DFT results

Crystal & Space group & System & Method & Remark & Result & experimental value \\
\hline
Na2UF8 & I4/mmm & F vacancy, in the growth that favours it most & r2SCAN with HSE06 band edges & - & defect formation enthalpy with the Fermi energy at midgap -0.35 eV & - \\
orthorhombic Sc$_{3}$HfIn$_{4}$ & Pmma & - & r²SCAN & - & EFG V$_{zz}$ (Hf) 6.84 ×10²¹ V/m²; electric field gradient asymmetry η at the hafnium nucleus 0.05; magnitude of C$_{Q}$(Hf) 558 MHz; highest Hf NQR frequency 119 MHz & - \\
tetragonal RbPb$_{2}$Br$_{5}$ & I4/mcm & - & r2SCAN+rVV10 & - & F$_{vib}$ including zero-point energy at 50 K 12 meV/atom; F$_{vib}$ including zero-point energy at 100 K 2 meV/atom; F$_{vib}$ including zero-point energy at 200 K -34 meV/atom; F$_{vib}$ including zero-point energy at 298 K -82 meV/atom; F$_{vib}$ including zero-point energy at 600 K -274 meV/atom; F$_{vib}$ including zero-point energy at 1000 K -589 meV/atom & - \\
monoclinic BaLaF$_{5}$ & P2$_{1}$/m & - & G0W0 with spin-orbit coupling & - & computed E$_{g}$ 11.44 eV & - \\
cubic SrSiO$_{3}$ & Pm$\bar{3}$m & Hf substitutional on Sr (HfSr), on 1 of 8 sublattice sites & optB86b-vdW & doubtful & total spin moment m$_{s}$ of the cell 0.221 μB; highest spin magnetic moment among all atomic sites 0.021 μB & - \\
(110) cubic PuRu surface & Pm$\bar{3}$m & 9.4 Å thick layer & PBEsol & doubtful & WF 3.14 eV & - \\
cubic Hf$_{2}$Os$_{3}$IrZn$_{2}$ & Pn$\bar{3}$m & - & r²SCAN & - & average volume per atom 15.4 Å³ per atom & - \\
rhombohedral MgPb$_{3}$Se$_{2}$Te$_{2}$ & R3m & -2% equibiaxial strain in (10$\bar{1}$0) & PBEsol & - & hole conductivity effective mass (directional harmonic mean) 0.130 mₑ; E$_{strain}$ 5.840 meV/atom; direction-averaged in-plane stress σ$_{ip}$ (positive for tension) -1.631 GPa & - \\
triclinic Ca$_{5}$Ge$_{3}$O$_{11}$ & P$\bar{1}$ & - & r²SCAN & - & centre of the most intense infrared absorption band 702 cm-1; intensity of the strongest infrared line 1127 km/mol; total infrared intensity 11135 km/mol; highest longitudinal-optic (LO) polar mode frequency 849 cm-1 & - \\
triclinic C$_{16}$H$_{28}$O$_{2}$S$_{2}$Si$_{4}$ & P$\bar{1}$ & - & HSE06 & - & computed lowest direct bandgap 4.76 eV; computed E$_{gap}$ with SO coupling 4.76 eV & - \\
PdCu6Zn2 & Immm & - & r²SCAN & - & optical dielectric constant (real part, 633 nm) -15; imaginary part of the dielectric constant at a wavelength of 633 nm 11 & - \\
orthorhombic Ti$_{3}$CoAu & Cmcm & - & r²SCAN & - & density of states at the Fermi level with spin-orbit coupling 0.70 per eV per atom & - \\
(0001) rhombohedral Zr$_{2}$Te$_{3}$ surface & R$\bar{3}$ & terminated by 3 Te, with Zr beneath & r2SCAN+rVV10 & - & WF 4.87 eV & - \\
monoclinic MgMoO$_{4}$ & C2/c & holes in the valence band & r2SCAN+SOC & - & S (900 K, doping 1e+18 cm⁻³) 756 uV/K; S (900 K, doping 1e+19 cm⁻³) 558 uV/K; S (900 K, doping 1e+20 cm⁻³) 361 uV/K; S (900 K, doping 1e+21 cm⁻³) 178 uV/K & - \\
rhombohedral Bi & R-3m & (01-15) surface & r2SCAN+rVV10 & - & surface energy σ 0.44 J/m^2 & Bi (phase not stated): mean surface energy = 0.501 J/m² (509 to 518 K) \\
trigonal HfRh$_{3}$Zn$_{2}$ & P$\bar{3}$m1 & - & r²SCAN & metallic, and in good metals electrons carry most of the heat & electronic part of the thermal conductivity at 300 K derived from the electrical resistivity via the W–F law 71 W/mK; Pugh's ratio B/G 2.50; longitudinal sound velocity v$_{L}$ 5.06 km s⁻¹; sound velocity v$_{T}$ (shear mode) 2.58 km s⁻¹; average acoustic velocity 2.90 km s⁻¹; Debye temperature 354 K; minimum lattice thermal conductivity 0.96 W/mK & - \\
monoclinic KNbS$_{4}$ & C2/c & - & r2SCAN+rVV10 shifted to the HSE06 gap & - & computed absorption edge offset above E$_{g}$ 0.17 eV; direct absorption onset at α = 10 μm⁻¹ 1.94 eV; direct contribution to the absorption coefficient at 589 nm 13 per μm; η$_{max}$ of an ideal 0.5 μm thick solar cell (direct transitions only) 25.9 % & - \\
orthorhombic V$_{2}$MoO$_{8}$ (100)/tetragonal LaCuOSe (101) & - & - & r2SCAN+rVV10 with HSE06 band edges & - & ΔE$_{v}$ (V$_{2}$MoO$_{8}$ relative to LaCuOSe) -1.41 eV; ΔE$_{c}$ (V$_{2}$MoO$_{8}$ relative to LaCuOSe) -2.08 eV & - \\
monoclinic C$_{2}$H$_{5}$FeN$_{2}$O$_{3}$S & C2/c & - & r2SCAN+rVV10 & - & electron effective mass along the c axis 11 mₑ; electron m* (∥ b) 22 mₑ & - \\
tetragonal ZrIn$_{3}$ & I4/mmm & - & r²SCAN & - & critical temperature for superconductivity with Coulomb parameter μ* = 0.10 0.00 K; critical temperature for superconductivity with Coulomb parameter μ* = 0.16 0.00 K & - \\
Ca2Ir4ZnSi3 & P-4m2 & - & SevenNet-l3i5 (machine-learned potential) & - & Hill-averaged shear modulus G$_{H}$ 38.77 GPa; polycrystalline Young's modulus (Hill) 107.3 GPa; second-order elastic constant C$_{11}$ 205.2 GPa; second-order elastic constant C$_{12}$ 124.2 GPa; second-order elastic constant C$_{13}$ 130.8 GPa; second-order elastic constant C$_{33}$ 206.3 GPa & - \\
PrAlO3 & R-3c & - & HSE06 & 4f levels left out & computed E$_{g}$ 5.45 eV & - \\
(021) orthorhombic Nd$_{2}$Rh$_{4}$Sn$_{3}$ surface & Cmce & - & r²SCAN & - & surface energy σ 1.29 J/m^2 & - \\
tetragonal CaMg$_{4}$Ag$_{2}$ & P4$_{2}$/mnm & - & r²SCAN & metallic, and in good metals electrons carry most of the heat & Pugh's ratio B/G 2.27; longitudinal sound velocity v$_{L}$ 4.46 km s⁻¹; sound velocity v$_{T}$ (shear mode) 2.35 km s⁻¹; average acoustic velocity 2.63 km s⁻¹; Debye temperature 276 K; minimum lattice thermal conductivity 0.64 W/mK & - \\
hexagonal Sr$_{5}$O(PO$_{4}$)$_{3}$ & P6$_{3}$/m & temperature: 300 K & r²SCAN & - & volumetric specific heat at constant volume 2.07 MJ/(m³ K) & - \\
YPtP & P-6m2 & - & r²SCAN & - & elastic compliance sum S$_{11}$ + S$_{12}$ at 0 K 3.13 1/TPa; elastic compliance constant s$_{13}$ at T = 0 K -1.57 1/TPa; elastic compliance constant s$_{33}$ at T = 0 K 7.82 1/TPa & - \\
monoclinic Na$_{4}$PbGe$_{2}$Se$_{6}$ & C2 & - & r2SCAN+rVV10 & - & ΔE$_{hull}$ 0.0 meV/atom; cohesive energy per atom 3.38 eV/atom; theoretical density 4.63 g/cc; SOC-corrected formation energy -0.907 eV/atom & - \\
CaSnO3 & R-3 & (10-11) surface, 4.5 Å film & r²SCAN & - & surface electron affinity (EA) 1.79 eV & - \\
BaU4O10 & I4/mmm & - & r2SCAN+U & - & EFG V$_{zz}$ (Ba) -24.2 ×10²¹ V/m²; electric field gradient asymmetry η at the barium nucleus 0.01; magnitude of C$_{Q}$(Ba) 138 MHz; highest Ba NQR frequency 68.9 MHz & - \\
hexagonal ZrAgIn & P$\bar{6}$m2 & - & r²SCAN & - & DOS at the Fermi level 0.29 per eV per atom & - \\
monoclinic BaCu(TeO$_{3}$)$_{2}$ & C2/c & temperature: 600 K & r²SCAN & - & frequency ω at which the normalized cumulative κ$_{L}$ of 100 nm grains reaches 50% 43 cm-1; frequency ω at which the normalized cumulative κ$_{L}$ of 100 nm grains reaches 90% 232 cm-1 & - \\
orthorhombic Sc$_{6}$Ru$_{5}$Pt & Immm & - & r²SCAN & - & number of electrons in occupied 3d states per Sc atom 1.8; band center ε_3d − E$_{F}$ of occupied Sc states -1.92 eV; number of electrons in occupied 4d states per Ru atom 7.6; band center ε_4d − E$_{F}$ of occupied Ru states -1.68 eV; number of electrons in occupied 5d states per Pt atom 9.0; band center ε_5d − E$_{F}$ of occupied Pt states -3.74 eV & - \\